Task: estimate the r2SCAN + SOC result for holes in perovskite SrHfS3 (space group Pnma).
Answer: maximum PF/τ at 600 K 16 ×10¹⁰ W/(m K² s) and maximum PF/τ at 900 K 27 ×10¹⁰ W/(m K² s)

Task: estimate the r2SCAN + SOC result for hole-type charge carriers in spinel Sn3N4 (remark: The undoped crystal's own electrons and holes change the coefficient by 10 μV/K or more up to 10¹⁹ per cm³ at 900 K, and the second set's often at heavier doping and lower temperature too. Those values, of which some even have their sign reversed, hang on the gap, and on giving electrons and holes the same relaxation time. r2SCAN usually makes a gap too narrow. HSE06 gives these bands a gap of 1.64 eV).
Answer: maximum PF/τ at 300 K 71 ×10¹⁰ W/(m K² s), maximum PF/τ at 600 K 85 ×10¹⁰ W/(m K² s) and maximum PF/τ at 900 K 90 ×10¹⁰ W/(m K² s)

Q: What does HSE06 + SOC give for hole-type charge carriers in ScAuSrTe3 (space group P2_1/m)?
A: The maximum PF/τ at 300 K is 3.2 ×10¹⁰ W/(m K² s), the maximum PF/τ at 600 K is 8.5 ×10¹⁰ W/(m K² s) and the maximum PF/τ at 900 K is 15 ×10¹⁰ W/(m K² s).

Q: What does r2SCAN + SOC give for hole-type charge carriers in ordered CaTe0.8Se0.2 (space group Immm)?
A: The max. power factor/τ (Seebeck magnitude ≥ 100 μV/K, T = 300 K) is 4.2 ×10¹⁰ W/(m K² s).

Q: What does HSE06 + SOC give for holes in AgMg2AlTe4 (space group I-42m)?
A: The maximum PF/τ at 300 K is 7.5 ×10¹⁰ W/(m K² s), the maximum PF/τ at 600 K is 21 ×10¹⁰ W/(m K² s) and the maximum PF/τ at 900 K is 31 ×10¹⁰ W/(m K² s).

Q: What does HSE06 + SOC give for hole-type charge carriers in CdN4H10S2O8 (space group P-1)?
A: The maximum PF/τ at 300 K is 11 ×10¹⁰ W/(m K² s), the maximum PF/τ at 600 K is 17 ×10¹⁰ W/(m K² s) and the maximum PF/τ at 900 K is 19 ×10¹⁰ W/(m K² s).

Task: estimate the HSE06 + SOC result for n-type conduction in CaSrGe (space group Pnma).
Answer: max. power factor/τ (Seebeck magnitude ≥ 100 μV/K, T = 300 K) 3.3 ×10¹⁰ W/(m K² s) and max. power factor/τ (Seebeck magnitude ≥ 100 μV/K, T = 600 K) 12 ×10¹⁰ W/(m K² s)

Q: What does HSE06 + SOC give for hole-type charge carriers in Ga2Mg2SrN4 (space group Cm)?
A: The maximum PF/τ at 300 K is 26 ×10¹⁰ W/(m K² s), the maximum PF/τ at 600 K is 53 ×10¹⁰ W/(m K² s) and the maximum PF/τ at 900 K is 70 ×10¹⁰ W/(m K² s).

Q: What does r2SCAN + SOC give for holes in BaSb3 (space group C2/m) (remark: The undoped crystal's own electrons and holes change the coefficient by 10 μV/K or more up to 10²⁰ per cm³ at 300 K, up to 10²⁰ at 600 K and up to 10²¹ at 900 K, and the second set's often at heavier doping and lower temperature too. Those values, of which some even have their sign reversed, hang on the overlap, and on giving electrons and holes the same relaxation time. r2SCAN can close a real gap. HSE06 gives these bands no gap)?
A: The maximum PF/τ at 300 K is 0.11 ×10¹⁰ W/(m K² s), the maximum PF/τ at 600 K is 0.24 ×10¹⁰ W/(m K² s) and the maximum PF/τ at 900 K is 0.51 ×10¹⁰ W/(m K² s).

Task: estimate the HSE06 + SOC result for hole-type charge carriers in C6H12Cl2GeSe2 (space group Cmc2_1).
Answer: maximum PF/τ at 300 K 45 ×10¹⁰ W/(m K² s), maximum PF/τ at 600 K 68 ×10¹⁰ W/(m K² s) and maximum PF/τ at 900 K 81 ×10¹⁰ W/(m K² s)

Q: What does r2SCAN + SOC give for hole-type charge carriers in Sr2Sb (space group I4/mmm) (remark: The undoped crystal's own electrons and holes change the coefficient by 10 μV/K or more up to 10²⁰ per cm³ at 300 K, up to 10²¹ at 600 K and up to 10²¹ at 900 K, and the second set's often at heavier doping and lower temperature too. Those values, of which some even have their sign reversed, hang on the overlap, and on giving electrons and holes the same relaxation time. r2SCAN can close a real gap)?
A: The maximum PF/τ at 300 K is 2.7 ×10¹⁰ W/(m K² s), the maximum PF/τ at 600 K is 1.2 ×10¹⁰ W/(m K² s) and the maximum PF/τ at 900 K is 0.45 ×10¹⁰ W/(m K² s).

Task: estimate the r2SCAN + SOC result for n-type conduction in AlInZnSe4 (space group I-4).
Answer: max. power factor/τ (Seebeck magnitude ≥ 100 μV/K, T = 300 K) 1.8 ×10¹⁰ W/(m K² s), max. power factor/τ (Seebeck magnitude ≥ 100 μV/K, T = 600 K) 4.9 ×10¹⁰ W/(m K² s) and max. power factor/τ (Seebeck magnitude ≥ 100 μV/K, T = 900 K) 22 ×10¹⁰ W/(m K² s)

Task: estimate the HSE06 + SOC result for hole-type charge carriers in BiCa4SbO (space group I4mm).
Answer: maximum PF/τ at 300 K 4.1 ×10¹⁰ W/(m K² s), maximum PF/τ at 600 K 12 ×10¹⁰ W/(m K² s) and maximum PF/τ at 900 K 21 ×10¹⁰ W/(m K² s)

Q: What does r2SCAN + SOC give for hole-type charge carriers in Ca2AsI (space group R-3m)?
A: The max. power factor/τ (Seebeck magnitude ≥ 100 μV/K, T = 300 K) is 4.7 ×10¹⁰ W/(m K² s).

Task: estimate the r2SCAN + SOC result for hole-type charge carriers in Al4GeS7 (space group Pmn2_1).
Answer: maximum PF/τ at 300 K 12 ×10¹⁰ W/(m K² s), maximum PF/τ at 600 K 15 ×10¹⁰ W/(m K² s) and maximum PF/τ at 900 K 15 ×10¹⁰ W/(m K² s)

Task: estimate the r2SCAN + SOC result for hole-type charge carriers in 2H-WSe2 (remark: The undoped crystal's own electrons and holes change the coefficient by 10 μV/K or more up to 10¹⁸ per cm³ at 900 K, and the second set's often at heavier doping and lower temperature too. Those values hang on the gap, and on giving electrons and holes the same relaxation time. r2SCAN usually makes a gap too narrow. HSE06 gives these bands a gap of 1.40 eV).
Answer: maximum PF/τ at 300 K 10 ×10¹⁰ W/(m K² s), maximum PF/τ at 600 K 24 ×10¹⁰ W/(m K² s) and maximum PF/τ at 900 K 38 ×10¹⁰ W/(m K² s)